Computed values

NaCd2GaSe4 (Pmn21) by DFT (PBEsol) -> cell volume V (Z = 2) 441.1 Å³
Mg4Ge2SnSiN8 (P1) by DFT (PBE) -> cell volume V 196.3 Å³, number of atoms in the cell 16
Ti-Nb-Ni-Al compound TiNbNi4Al2 (P4/mmm, tetragonal) by DFT (PBE) -> cell volume V (8 atoms) 105.2 Å³
V-Ta-Al compound V3Ta2Al (P4/mmm, tetragonal) by hybrid DFT (HSE06) -> cell volume V (Z = 1) 90.90 Å³, volume per atom 15.15 Å³
indium aluminum antimonide In2AlSb3 (Cc, monoclinic) by MACE-MPA-0+D3(BJ) (machine-learned potential) -> cell volume V (24 atoms) 781.7 Å³
C2H6IAs (Pbca, orthorhombic) by rVV10 -> cell volume V (Z = 8) 1101 Å³
2MC-IO7Sb5 by HSE06+D3 -> cell volume V (52 atoms) 949.5 Å³, volume per atom 18.26 Å³
Ir-Ru compound IrRu (R-3m, rhombohedral) by SCAN -> cell volume V (hexagonal axes, Z = 3) 80.11 Å³
radium protactinium oxide Ra2Pa2O7 (Imma, orthorhombic) by DFT (r2SCAN) -> cell volume V 810.9 Å³, number of formula units Z 4
strontium lead chloride SrPbCl4 (P4/mmm, tetragonal) by AM05 -> cell volume V (6 atoms) 168.5 Å³
Cl2HfLa2O4 (I4/mmm, tetragonal) by hybrid DFT (HSE06) -> cell volume V (Z = 2) 315.2 Å³
Ag-Cu-Al compound AgCu5Al2 (R-3m, rhombohedral) by PET-OMat-S (machine-learned potential) -> cell volume V (hexagonal axes, Z = 3) 317.3 Å³, volume per atom 13.22 Å³